Crystal  Symmetry  System  Method  Remark  Result
Ta₂VOs  Fm3̄m, no. 225  (111) surface plane  r2SCAN  -  E_surf 2.91 J/m²
Ca4LaGa5  P4/mmm  -  r2SCAN  -  volume per atom 24.8 Å^3/atom
Zr2TiNi3PdAs4  Pm  -  r2SCAN  -  resistivity–mean free path product along the worst axis 126 ×10⁻¹⁶ Ω m²
YHf₂N₂  R3̄m, no. 166  -  r2SCAN  -  formation energy per atom -1.58 eV per atom
Mg₂Ni₃P  R3̄m, no. 166  (011̄2) surface plane, half a layer of NiP termination above Mg  r2SCAN  -  shift of the outer Ni atoms toward the vacuum, relative to the slab midplane -0.10 angstrom; shift of the outer P atoms toward the vacuum, relative to the slab midplane -0.17 angstrom
HfRh  P4/mmm, no. 123  at the lattice parameters of TiRh  PET-OMat-S (machine-learned potential)  -  bulk modulus B 329 GPa
Rb3Ac2UTe6  C2/m  -  r2SCAN+rVV10  -  net magnetization 0.070 T
CuC₂O₂N₂H₁₀Cl₂  P1̄, no. 2  -  r2SCAN+rVV10  -  bulk modulus B 22 GPa
Sn₂Cd₆Se₆TeS  Imm2, no. 44  at the lattice parameters of Sn₂Ge₆Se₆TeS  optPBE-vdW  -  density of states N(E) averaged over approximately E_F ± 0.4 eV 0.155 states/eV per atom
Cs₄KCuO₂Te  P4/mmm, no. 123  -  evGW0@r2SCAN  -  computed band-gap energy 1.99 eV
MgAlCrO₄ spinel  Imma, no. 74  -  r2SCAN+U and HSE06  -  frequency of the highest polar LO mode 800 cm⁻¹
NiCu3  P4/mmm  -  PET-OMat-S (machine-learned potential)  -  formation energy per atom 0.01 eV per atom
Ca3O2(AsO4)  Cmc21  -  r2SCAN  -  principal EFG component V_zz at the As site -0.85 ×10²¹ V/m²; quadrupole asymmetry parameter for arsenic 0.40; magnitude of e²qQ/h at the As site 6.36 MHz; max. NQR freq. (As) 3.26 MHz
Sm₃Er₂Pt₂Pb  I4̄2m, no. 121  (001) surface plane  r2SCAN  -  E_surf 0.94 J/m²
MgTi₃O₆  R3̄, no. 148  -  r2SCAN+U  -  magnitude of e²qQ/h at the O site 1.03 MHz; max. NQR freq. (O) 0.306 MHz
BaZnGa₂  R3̄m, no. 166  -  r2SCAN  -  resistivity–mean free path product along the worst axis 26.4 ×10⁻¹⁶ Ω m²
Cu₂HgSiTe₂Se₂  C2, no. 5  Mn at the Cu position  r2SCAN+rVV10 with HSE06 band edges  further charges may be stable  number of unpaired spins in charge state +1 5
Pb₄Zr₃TiO₁₂  Cm, no. 8  -  r2SCAN  has imaginary modes  most imaginary phonon frequency -48 cm⁻¹; upper limit of the phonon spectrum 810 cm⁻¹
CaLa₂AgAl₃Ge₂  Amm2, no. 38  -  rev-vdW-DF2  -  density of states N(E) averaged over approximately E_F ± 0.2 eV 0.457 states/eV per atom
KAuCl₄  P2₁/c, no. 14  -  r2SCAN+rVV10  -  energy offset between the first and second valence bands 0.00 eV
SrRuO4  I41/amd  -  r2SCAN  -  average Sr Bader charge 1.69 e; average Ru Bader charge 2.12 e; average O Bader charge -0.95 e
Ca2Sn3O8  P63mc  -  r2SCAN  -  vibrational frequency with the highest IR intensity 404 cm⁻¹; highest infrared intensity among the vibrational modes 2285 km/mol; total intensity of the IR-active modes 8042 km/mol; frequency of the highest polar LO mode 662 cm⁻¹
L12 FePt3  Pm-3m  dilute Si solute  r2SCAN  it replaces Pt  solution energy referenced to the solute chemical potential at saturation 0.61 eV; volume change of the host lattice -2.5 Å³ per solute atom
NbSe₂(0001) on AgAlSe₂(103), fit 2  -  -  r2SCAN+rVV10  this method failed a lab check: work of separation  work of separation (WoS) 0.326 J/m²